Simulation summary

Calculations on DyCo₁₂B₆ [R3̄m] with DFT-r2SCAN yield a Dy site magnetic moment without 4f moments of -0.09 μB and a B site magnetic moment without 4f moments of -0.06 μB.
With r2SCAN+U, we obtain for Er₂Mn₂O₇ [Fd3̄m] a Mn site magnetic moment without 4f moments of 2.70 μB.